Simulation summary

triclinic La3CI5 (space group P-1) by r2SCAN+rVV10 => formation energy from the elements -1.53 eV/atom
YGeCl5 (space group C2/c) by r2SCAN+rVV10 => average Bader volume per Y atom 14.1 Å³, average Bader volume per Ge atom 19.6 Å³, average Bader volume per Cl atom 32.2 Å³
tetragonal BeMgTe2 (space group I-42d), electron transport by HSE06 + SOC => max. power factor/τ (T = 300 K) 6.8 ×10¹⁰ W/(m K² s), max. power factor/τ (T = 600 K) 22 ×10¹⁰ W/(m K² s), max. power factor/τ (T = 900 K) 40 ×10¹⁰ W/(m K² s)
rhombohedral AlGdH6 (space group R-3m) by r2SCAN => electron DOS effective mass 0.50 m_e, effective DOS Nc (T = 300 K) 8.9e+18 cm⁻³, spacing of the two lowest conduction bands in the spin channel of the CBM 0.35 eV, hole effective mass 0.85 m_e, hole DOS mass mdh 5.3 m_e, effective density of states in the valence band at 300 K 3.1e+20 cm⁻³